r2SCAN meta-GGA predicts that AlHfPdRh [F-43m] has a shear modulus of 37.5 GPa, a Young's modulus of 105 GPa, a Poisson ratio of 0.41, a density of 10.9 g/cm³, a hydrostatic bulk modulus of 186 GPa and a universal anisotropy index of 2.3.
HSE06 hybrid DFT predicts that H6IrK2Li [P-3m1] has a calculated least direct gap of 4.69 eV, a calculated band gap with spin-orbit coupling of 4.30 eV and a calculated least direct gap with spin-orbit coupling of 4.40 eV.
HISS gives Ti2VNi [P4/mmm] a lowest optical phonon at the zone centre (negative if imaginary) of 162.0 cm⁻¹.
HSE06 hybrid DFT predicts that Cu2FeSe4Si [Pmn2_1] (remark: not the ground state) has a largest spin moment on one atom of 3.469 μB.
mBJ gives MgPb3Se2Te2 [Cmm2] a median energy of the optical transitions of 3.092 eV.
DFT-LDA predicts that Cu2InN [R-3m] has a density of states within about 0.2 eV of the Fermi level of 0.505 states/eV per atom and a mean Fermi velocity of 5.663 10⁵ m/s.
r2SCANh predicts that HfO4V [P2/c] has a calculated band gap of 1.98 eV.
r2SCAN+U gives Ra2Cr2Ti4O13 [C2/m] an energy above hull of 0.0 meV/atom, a density of 5.87 g/cm³ and a formation energy with spin-orbit coupling of -3.107 eV/atom.